When I₆K₂O₁₈Zr [R3̄, No. 148] (at 300 kelvin) is calculated with r2SCAN meta-GGA, the phonon frequency below which 50% of the heat is carried for a grain size of 100 nm is 44 1/cm and the phonon frequency below which 90% of the heat is carried for a grain size of 100 nm is 253 1/cm.
When Cd2HfSnO6 [R3] is calculated with WC, the calculated bandgap energy is 1.91 eV.
When Cs₄P₂PdS₈ [P1̄, No. 2] is calculated with r2SCAN+rVV10, the elastic stiffness constant C45 is 0.5 GPa, the elastic stiffness constant C46 is -0.2 GPa and the elastic stiffness constant C56 is -1.7 GPa.
We ran r2SCAN meta-GGA on Fe₃NiV₁₂ [Pmmm, No. 47] and found that its modulus of rigidity (G) is 97.9 GPa, its elastic modulus is 248 GPa, its transverse contraction ratio is 0.27, its calculated density is 6.96 g/cm3, its hydrostatic bulk modulus is 177 GPa and its universal anisotropy index (5G_V/GR + KV/KR − 6) is 0.52.